DFT results

formula	space group	case	theory	remark	result
Ru4PtNi	Cmmm	-	PBEsol+SOC	-	DOS within ~0.2 eV of E_F 0.973 states/eV per atom
BaCaTiF7	P21/c	-	r2SCAN+U shifted to the HSE06 gap	-	index of refraction at 26° to the a-axis for a wavelength of 589 nm 1.52; refractive index n along [010] at λ = 589 nm 1.53; refractive index at 28° from [001] at a wavelength of 589 nm 1.54
Na2Sb5O3(SCN)2F9	P-1	-	r2SCAN+rVV10	-	energy above the ground-state hull 78 meV per atom; E_coh 4.24 eV/atom; D_calc 4.13 g/cm3; formation enthalpy with spin-orbit coupling -1.679 eV/atom
tetragonal Cs3CoBr5	I4/mcm, no. 140	-	r2SCAN+U+rVV10	-	shear modulus G 8.4 GPa; modulus of elasticity 21.1 GPa; Poisson's ratio (μ) 0.26; D_calc 4.19 g/cm3; bulk modulus 14.3 GPa; universal anisotropy 0.77
cubic tin disulfide (SnS2)	Fd-3m, no. 227	(311) surface plane	r2SCAN+rVV10	-	surface energy per unit area 0.6 J/m^2
tetragonal Ti4Nb4Ir	I4/mmm, no. 139	(100) surface plane, 9.6 Å thick	HSE	-	work function 3.4 eV
orthorhombic ZrTiSi2	Pmn21, no. 31	-	r²SCAN	-	atomic volume 16 Å³/atom
orthorhombic Tb2ReB6	Pbam, no. 55	-	r²SCAN	-	DOS(E_F) (with SOC) 0.18 per eV per atom
triclinic trititanium pentoxide (Ti3O5)	P1, no. 1	-	r2SCAN+U shifted to the HSE06 gap	-	computed excess of the optical onset over the energy gap 0.12 eV; direct absorption edge (α = 10 μm⁻¹) 1.55 eV; 589 nm absorption coefficient due to k-conserving transitions 17 per μm; maximum theoretical PV efficiency for a 0.5-micrometer-thick absorber (direct absorption only) 29.7 %
amorphous Y0.81Ti0.19O1.595	-	-	r²SCAN	a learned potential made the glass	total dielectric constant (electronic + ionic) 20.091
rhombohedral lead zirconate (PbZrO3)	R-3, no. 148	conduction electrons	HSE06 with spin–orbit coupling	-	Seebeck coefficient at 600 K and a carrier concentration of 1e+18 cm⁻³ -749 μV/K; Seebeck coefficient at 600 K and a carrier concentration of 1e+19 cm⁻³ -551 μV/K; Seebeck coefficient at 600 K and a carrier concentration of 1e+20 cm⁻³ -353 μV/K; Seebeck coefficient at 600 K and a carrier concentration of 1e+21 cm⁻³ -158 μV/K
orthorhombic Y7Pt2Bi2	Imm2, no. 44	-	r²SCAN	-	avg. Bader charge (Y) 1.45 e; avg. Bader charge (Pt) -3.11 e; avg. Bader charge (Bi) -1.97 e
cubic K2HfIrO6	Fm-3m, no. 225	-	r²SCAN	-	DOS(E_F) (with SOC) 0.09 per eV per atom; atomisation energy per atom including spin-orbit effects 5.20 eV/atom
monoclinic Ba4ZnSn	C2/c, no. 15	-	r²SCAN	-	magnitude of the spin contribution to the zinc magnetic moment in the presence of SOC 0.36 Bohr magnetons; total spin mag. moment incl. SO coupling 0.87 μB per formula unit
CaSn(BO3)2	R-3	Be on B's site	r2SCAN with HSE06 band edges	-	acceptor level (0/−1) above E_v 1.95 eV; acceptor level (0/−1) below E_c 3.93 eV
monoclinic Y3Ag4Al2	C2/m, no. 12	-	r²SCAN	-	real part of the dielectric function at 633 nm -8.5; optical dielectric constant (imaginary part, 633 nm) 11